formula, space group, case, method, remark, result
trifluorophenylboronic acid (C6H4BF3O2), "P-1, #2", -, r2SCAN+rVV10, -, splitting of the top two valence bands 0.00 eV
interfacial C on Si lattice sites at the Ag(111)/Si(111) contact, -, 1.95×10¹⁴ per cm², r2SCAN, an idealized interface; this method failed its lab check, segregation energy relative to bulk silicon -0.14 eV; n-SBH shift relative to the undoped interface -0.06 eV
TaVNi14, P4/mmm, -, r2SCAN, -, "free-carrier plasma frequency 2.64 eV; rms band velocity at the Fermi level 1.91 ×10⁵ m/s; ρλ 18.0 ×10⁻¹⁶ Ω m²; ħω_p,min 1.95 eV; maximum plasma frequency 2.92 eV; figure of merit ρλ along the optimal transport axis 15.4 ×10⁻¹⁶ Ω m²"
Y2CoCrO6, "P21/c, #14", -, r2SCAN+U, -, conduction-band density-of-states effective mass 3.9 m_0; effective density of states for electrons at T = 300 K 1.9e+20 per cm³; spacing of the two lowest conduction bands in the spin channel of the CBM 0.00 eV; opposite-spin CB edge relative to the overall CB minimum 0.14 eV; m_h* 3.8 m_0; effective hole mass for density of states calculations 4.8 m_0
Sr3CoON2, "P4/mmm, #123", -, r2SCAN, -, bulk modulus 80 GPa
Mn4Pt2CuAg, "C222, #21", +3% biaxial strain in the (001) plane, HSE06, -, density of states N(E) averaged over approximately E_F ± 0.2 eV 0.292 states/eV per atom; spin polarization near E_F -1.90 %; largest local magnetic moment (spin contribution) 4.340 μB
CrFeIr, P-6m2, -, r2SCAN, -, chromium electric field gradient (V_zz) 3.99 ×10²¹ V/m²; asymmetry parameter η of the Cr EFG tensor 0.00; Cr quadrupolar coupling constant C_Q (absolute value) 14.5 MHz; highest nuclear quadrupole resonance frequency of chromium 7.23 MHz; iron electric field gradient (V_zz) 2.24 ×10²¹ V/m²; asymmetry parameter η of the Fe EFG tensor 0.00
K2CdPdO4, P2/m, -, r2SCAN, -, heat of formation -1.14 eV per atom